Simulation summary

crystal  space group  system  functional  result
R32 Ni3Se2(10-11) on P63/mmc Cr2AlC(10-10)  -  -  r2SCAN+rVV10  work of separation per unit area 1.45 J/m2; shortest nearest-neighbour distance across the interface 2.31 Å; Φ(Ni₃Se₂) − Φ(Cr₂AlC) 0.188 eV
K₂PdCl₄ (001) [P4/mmm] on CuInSe₂ (110) [I4̄2d], coincidence cell 2  -  -  r2SCAN+rVV10 with HSE06 band edges  valence band step from CuInSe₂ to K₂PdCl₄ -1.99 eV; conduction band step from CuInSe₂ to K₂PdCl₄ 0.314 eV
Ba₃As₂O  Pbam, No. 55  at a temperature of 300 K  r2SCAN+rVV10  ω at 50% κph accumulation 43 cm-1; ω at 90% κph accumulation 329 cm-1
Na₃Ca₃AlSb₄  P6₃mc, No. 186  -  r2SCAN+rVV10  bulk/shear modulus ratio 1.86; speed of longitudinal sound waves 4.01 km/s; shear wave velocity 2.25 km/s; average elastic wave velocity vm 2.50 km/s; Debye temperature 240 K; minimum lattice thermal conductivity 0.49 W/mK
Ta4N3  I4/mmm  +0.8% uniaxial strain along [001]  HSE06  DOS near EF (about ±0.2 eV) 0.230 states/eV per atom; ΔE vs. the undeformed cell 1.390 meV/atom; uniaxial tensile stress (negative in compression) 4.743 GPa
Heusler TiRu₂Al  Fm3̄m, No. 225  -  HSE06  lowest ω_opt(Γ) (< 0 if imaginary) 192.4 cm-1
Ag₂CdSiTeS₃  Cm, No. 8  -  HSE06+SOC  σ/τ (undoped, best-conducting axis, 900 K) 0.00080 ×10¹⁸ per Ω m s; electrical conductivity divided by relaxation time (undoped, second-best conducting axis, 900 K) 0.00061 ×10¹⁸ per Ω m s; undoped conductivity-to-relaxation-time ratio in the third most conductive principal direction at 900 K 0.00053 ×10¹⁸ per Ω m s
ordered AlAs₀.₈Sb₀.₂  I4̄, No. 82  -  vdW-DF2  lowest ω_opt(Γ) (< 0 if imaginary) 100.5 cm-1